{"compound": "Ni2GaSeS2", "space_group": "P1", "method": "DFT-r2SCAN", "bulk modulus [GPa]": 72}
{"compound": "L12 Ni3Sn", "space_group": "Pm-3m", "method": "WC", "bulk modulus [GPa]": 189}
{"compound": "Nd6OsTe2", "space_group": "P-62m", "method": "r2SCAN+rVV10", "bulk modulus [GPa]": 60}
{"compound": "Sr2ScRuO6", "space_group": "C2/m", "method": "DFT-r2SCAN", "bulk modulus [GPa]": 166}
{"compound": "MgZr2Ga2", "space_group": "P4/mbm", "method": "DFT-r2SCAN", "bulk modulus [GPa]": 105}
{"compound": "VFeNiPt", "space_group": "I-4m2", "method": "DFT-r2SCAN", "bulk modulus [GPa]": 196}
{"compound": "LiVSe2", "space_group": "R3m", "method": "DFT-PBEsol", "bulk modulus [GPa]": 70}
{"compound": "Li3BiO4", "space_group": "I-42m", "method": "DFT-PBEsol", "bulk modulus [GPa]": 60}
{"compound": "MnNb2O6", "space_group": "Pbcn", "method": "r2SCAN+U", "bulk modulus [GPa]": 147}
{"compound": "Y2Zr2O7 pyrochlore", "method": "DFT-PBEsol", "bulk modulus [GPa]": 175}
{"compound": "PbCd2SnS4", "space_group": "Pmmm", "method": "PET-MAD-S 1.6 (machine-learned potential)", "bulk modulus [GPa]": 60}
{"compound": "CuIn2AsTe2", "space_group": "I-4m2", "method": "r2SCAN+rVV10", "bulk modulus [GPa]": 55}